{"formula": "Sr-Au-Ga compound Sr8AuGa2", "sg": "Cm", "xc": "r2SCAN", "field gradient Vzz (Ga) [×10²¹ V/m²]": 7.53, "quadrupole coupling size (Ga) [MHz]": 31.1, "highest NQR line (Ga) [MHz]": 15.9}
{"formula": "francium yttrium manganese selenide FrYMnSe3", "sg": "Cmcm", "xc": "r²SCAN+rVV10", "field gradient Vzz (Fr) [×10²¹ V/m²]": 15.5, "field gradient's asymmetry (Fr)": 0.33, "field gradient Vzz (Y) [×10²¹ V/m²]": 3.19, "field gradient's asymmetry (Y)": 0.44, "field gradient Vzz (Mn) [×10²¹ V/m²]": -3.36, "field gradient's asymmetry (Mn)": 0.25}
{"formula": "Ag-Au-Sn compound Ag3Au2Sn", "sg": "Fddd", "case": "(110)-oriented surface", "xc": "PBEsol", "surface energy [J/m2]": 0.8}
{"formula": "Ga3AlAs3Sb", "sg": "R3m", "case": "+1.2% [0001]/[1-100] shear strain", "xc": "GAM", "lowest optical phonon at the zone centre (negative if imaginary) [cm⁻¹]": 42.45}